Calculated properties

Within DFT (r2SCAN), Br2 Cl1 H1 K2 Rb2 [P2/m] is found to have a unit-cell volume of 279.3 Å³ and a number of formula units Z of 1.
Within hybrid DFT (HSE06), Ruddlesden–Popper Li2SrNb2O7 [I4/mmm] is found to have a unit-cell volume (24 atoms) of 281.4 Å³.
Fe1 In2 La6 Ni1 [I4mm] was studied in DFT (r2SCAN), where its volume of the conventional unit cell (Z = 2) equals 603.2 Å³ and its volume per atom equals 30.16 Å³.
Within SevenNet-l3i5 (machine-learned potential), Li2MnN2 [P-3m1] is found to have a unit cell volume of 42.64 Å³, a number of atoms in the cell of 5 and a volume per atom of 8.528 Å³.
Co2 Mn1 Sc2 [Immm] was studied in DFT (r2SCAN), where its unit cell volume equals 158.8 Å³ and its number of formula units Z equals 2.
ordered Mg0.25Cd0.75S [P21/m] was studied in DFT (r2SCAN), where its unit-cell volume (16 atoms) equals 314.9 Å³ and its volume per atom equals 19.68 Å³.
C3 La2 Mo2 [C2/m] was studied in DFT (r2SCAN), where its conventional cell volume equals 244.1 Å³ and its number of atoms in the cell equals 14.
Bi2 Cd1 Se2 Te2 [C2] was studied in DFT-PBEsol, where its volume of the conventional unit cell (Z = 2) equals 421.4 Å³.
H1 K1 P1 [P1] was studied in DFT (r2SCAN) (remark: doubtful: two programs disagree under PBEsol), where its cell volume V (6 atoms) equals 152.1 Å³ and its volume per atom equals 25.34 Å³.
B2 Ta1 Zr4 [P63/mmc] was studied in DFT (r2SCAN), where its unit cell volume (14 atoms) equals 254.8 Å³.
Cu2 Sc1 Ti1 [Pmma] was studied in hybrid DFT (HSE06) (remark: doubtful), where its unit cell volume (8 atoms) equals 127.2 Å³.
Within MACE-MPA-0 (machine-learned potential), Al3 As3 B1 Sb1 [P3m1] is found to have a unit cell volume of 180.3 Å³, a number of formula units Z of 1 and a volume per atom of 22.54 Å³.
Gd4 S3 Si1 [I4/mmm] was studied in DFT (r2SCAN), where its unit cell volume equals 366.6 Å³, its number of formula units Z equals 2 and its volume per atom equals 22.91 Å³.
TaW2Mo2 [I4/mmm] was studied in DFT (LDA), where its conventional cell volume (Z = 2) equals 156.4 Å³.
Within r2SCAN+rVV10, Ba5 Fe4 S11 [Pmn21] is found to have a volume of the unit cell (Z = 2) of 1027 Å³ and a volume per atom of 25.67 Å³.
Within DFT (r2SCAN), Ir1 Li4 O4 [Cm] is found to have a conventional cell volume of 177.5 Å³, a number of atoms in the cell of 18 and a volume per atom of 9.860 Å³.